Computed values

Crystal & Symmetry & System & Functional & Remark & Result & lab value \\
\hline
monoclinic Na2MgSiO4 & Pc & at 300 K & r2SCAN & - & lattice thermal conductivity 6.0 W/(m K); isotopically pure lattice thermal conductivity 6.0 W/(m K); lattice thermal conductivity in 100 nm grains 4.0 W/(m K); lattice thermal diffusivity 2.5 mm²/s; isochoric heat capacity 2.38 MJ/(m³ K); heat capacity weighted anharmonic linewidth percent of frequency 2.2 & - \\
a-As35Sb12Te53 (at.%) & - & - & r2SCAN+rVV10 & a learned potential made the glass; this method failed its lab check; its conductivities tend to be low & Allen-Feldman thermal conductivity (600 K) 0.138 W/(m K) & - \\
trigonal silver mercury aluminum fluoride AgHgAlF6 & P-31c & - & r2SCAN & - & hole mass (in the ab plane) 8.6 m_e; hole mass (along c) 7.4 m_e & - \\
tetragonal La-Zn-Al compound La2ZnAl & P4/mmm & - & r2SCAN & - & colour CIELAB (L*) 82; colour CIELAB (a*) -1; colour CIELAB (b*) -5; colour CIELAB (C*) 5 & - \\
monoclinic CuSbSe2 & Pm & - & HSE06 & - & theoretical band gap 0.00 eV & CuSbSe2 (Pnma): band gap 1.09 eV (approximate value) \\
tetragonal Na3CmF8 & I4/mmm & - & r2SCAN & - & plasma frequency 1.07 eV; rms Fermi velocity 1.23 ×10⁵ m/s; resistivity times mean free path 57.0 ×10⁻¹⁶ Ω m²; lowest plasma frequency 0.21 eV; highest plasma frequency 1.30 eV; resistivity times mean free path along best axis 38.9 ×10⁻¹⁶ Ω m² & - \\
cubic SrNiO3 & - & - & r2SCAN+U & - & vibrational free energy (50 K) 46 meV/atom; vibrational free energy (100 K) 43 meV/atom; vibrational free energy (200 K) 30 meV/atom; vibrational free energy (298 K) 8 meV/atom; vibrational free energy (600 K) -101 meV/atom; vibrational free energy (1000 K) -303 meV/atom & - \\
Ga0.5Al0.5N–Ga0.6875Al0.3125N heterointerface, strained to GaN (0001) & - & - & HSE06 + SOC & - & electron barrier from the first layer into the second -0.227 eV; theoretical first layer's gap 4.121 eV; theoretical second layer's gap 3.795 eV & - \\
tetragonal cadmium zinc oxide CdZn4O5 & I-4m2 & - & an optimally tuned hybrid with spin-orbit coupling & - & theoretical band gap 2.27 eV & - \\
tetragonal rhodium zinc silicide Rh2ZnSi & P4/mmm & - & r2SCAN & - & mean interband ε2 from 800 to 2500 nm 19 & - \\
BeTe & F-43m & +0.8% biaxial strain in the (111) plane & mBJ & - & hole mass (harmonic mean over directions) 0.342 m_e & - \\
NaGeO(PO4) & C2/c & - & r2SCAN & - & hole mass (at 12° from a) 1.7 m_e; hole mass (at 12° from the normal to the ab plane) 7.4 m_e; hole mass (along b) 40 m_e & - \\
tetragonal magnesium mercury silicide Mg4Hg2Si & P4/mmm & - & r2SCAN, from the optical spectrum & - & plasma energy of the free electrons 5.46 eV & - \\
rhombohedral GeSb6Te10 & R-3m & - & r2SCAN+rVV10 & - & mean Bader charge (Ge) 0.44 e; mean Bader charge (Sb) 0.60 e; mean Bader charge (Te) -0.40 e & - \\
monoclinic Na2HTeSO5F3 & P2_1/c & - & r2SCAN + SOC & - & r2SCAN gap with the coupling 4.45 eV & - \\
tetragonal scheelite BiVO4 & I41/a & O vacancy & HSE06 & further charges may be stable & transition level above valence band (+2/+1) 2.19 eV; transition level below conduction band (+2/+1) 1.10 eV & - \\